Simulation summary

NiSi₂(110) grown on PtSn₂(110) was studied in r²SCAN+rVV10, where its work per unit area to separate the interface into two free surfaces equals 1.37 J/m2, its smallest cross-interface atomic separation equals 2.62 angstrom and its contact potential difference Φ(film) − Φ(substrate) equals 0.12 eV.
Within r²SCAN+rVV10, P63/mmc Ti2AlC(0001) on Pnma SnS(100) (remark: this method failed a lab check: work of separation) is found to have a work per unit area to separate the interface into two free surfaces of 3.32 J/m2.
Ir(100) grown on WP₂(010), lattice match 3 was studied in r²SCAN+rVV10, where its work per unit area to separate the interface into two free surfaces equals 3.80 J/m2, its smallest cross-interface atomic separation equals 2.24 angstrom and its contact potential difference Φ(film) − Φ(substrate) equals 0.715 eV.
Im-3m Mo(100) on Im-3m Li(100) was studied in r²SCAN+rVV10, where its work per unit area to separate the interface into two free surfaces equals 2.03 J/m2, its smallest cross-interface atomic separation equals 2.73 angstrom and its contact potential difference Φ(film) − Φ(substrate) equals 0.848 eV.
Ca₃AsN(110) grown on TaVO₅(100) was studied in r²SCAN+rVV10, where its work per unit area to separate the interface into two free surfaces equals 2.23 J/m2 and its smallest cross-interface atomic separation equals 1.67 angstrom.
Within r²SCAN+rVV10, Li₂Se(110) grown on Cu₂GeS₃(010) is found to have a work per unit area to separate the interface into two free surfaces of 0.483 J/m2, a smallest cross-interface atomic separation of 2.47 angstrom and an interfacial dipole energy of -1.14 eV.
rutile-type SnO₂(110) covered by Ag(111) was studied in r²SCAN+rVV10 (remark: this method failed a lab check: a work of adhesion's change between two substrates), where its reversible work per unit area to separate the interface into two free surfaces equals 1.28 J/m2, its Wad (capped at 2γ_metal) equals 1.28 J/m2 and its Young's contact angle equals 88 °.
Within r²SCAN+rVV10, ZrSiS(001) grown on MgI₂(0001) (remark: this method failed a lab check: work of separation) is found to have a work per unit area to separate the interface into two free surfaces of 0.265 J/m2.
YIr₂(110) grown on TaRu(101) was studied in r²SCAN+rVV10, where its work per unit area to separate the interface into two free surfaces equals 4.51 J/m2, its smallest cross-interface atomic separation equals 2.43 angstrom and its contact potential difference Φ(film) − Φ(substrate) equals -0.15 eV.
Within r²SCAN+rVV10, Y₅Ge₃(0001) grown on GeSb₂Te₄(0001) (remark: this method failed a lab check: work of separation) is found to have a work per unit area to separate the interface into two free surfaces of 2.22 J/m2.
Within r²SCAN+rVV10, P63mc MoN(10-10) on P6422 TaSi2(0001) is found to have a work per unit area to separate the interface into two free surfaces of 3.63 J/m2 and a smallest cross-interface atomic separation of 1.79 angstrom.
Within r²SCAN+rVV10, Ni(100) grown on VNi₃(001) is found to have a work per unit area to separate the interface into two free surfaces of 6.48 J/m2, a smallest cross-interface atomic separation of 2.44 angstrom and a contact potential difference Φ(film) − Φ(substrate) of 0.22 eV.